Formula  Space group  Functional  Remark  Result
Ir5Pt  P4/mmm  HSE12s  -  unit cell volume 84.35 Å³; number of atoms in the cell 6
Fe2RuIr8  C2/m, No. 12  MACE-MPA-0 (machine-learned potential)  not the ground state  cell volume 308.5 Å³; number of formula units Z 2
Ge3Si  P3m1  PBE  -  volume of the unit cell 91.81 Å³; number of atoms in the cell 4
ZnAlGaSe2S2  P222, No. 16  r2SCAN  -  unit cell volume 311.4 Å³; number of atoms in the cell 14
InCuGa2O4  P-6m2  MACE-MPA-0 (machine-learned potential)  -  volume of the conventional unit cell 99.37 Å³; number of formula units Z 1; volume per atom 12.42 Å³
LiGaTc2O6  R3, No. 146  r2SCAN+rVV10  -  volume of the unit cell (hexagonal axes) 307.2 Å³; number of formula units Z 3
RuIr  Pm-3m, No. 221  r2SCAN+rVV10  doubtful  volume of the unit cell (2 atoms) 29.25 Å³
copper indium diselenide  R3m, No. 160  PET-OMat-S (machine-learned potential)  -  unit cell volume (hexagonal axes, 12 atoms) 303.6 Å³
Ta2MoSi  P42/nbc, No. 133  r2SCAN  -  volume of the conventional unit cell 516.8 Å³; number of formula units Z 8
ZrNbAlC  P-3m1, No. 164  TPSS  -  conventional cell volume (Z = 2) 127.0 Å³; volume per atom 15.88 Å³
RbCu2F7  P2/c, No. 13  r2SCAN  -  unit-cell volume 264.0 Å³; number of formula units Z 2; volume per atom 13.20 Å³
LiBiPo2  R-3m, No. 166  r2SCAN+rVV10  -  volume of the unit cell (hexagonal axes, Z = 3) 374.9 Å³